First-principles data

Within r2SCAN + SOC, FePdAs (P21/m) is found to have a Pd orbital magnetic moment (spin quantization axis along b) of 0.003 Bohr magnetons.
Within r2SCAN + SOC, Co2 Ga2 Ni1 (Cmcm) is found to have a Ni orbital magnetic moment (spin quantization axis along b) of 0.004 Bohr magnetons and a nickel orbital moment m$_{orb}$ for S ∥ a of 0.012 Bohr magnetons.
Within r2SCAN + SOC, TiTa4Fe5 (P4/mmm) is found to have a local orbital moment on Ti for spin quantisation along the c axis of -0.008 Bohr magnetons.
Fe3 Mn1 W2 (P6$_3$/mmc) was studied in r2SCAN + SOC, where its local orbital moment on Mn for spin quantisation along the c axis equals 0.030 Bohr magnetons, its local orbital moment on Fe for spin quantisation along the c axis equals 0.057 Bohr magnetons and its iron orbital moment m$_{orb}$ for S ∥ a equals 0.089 Bohr magnetons.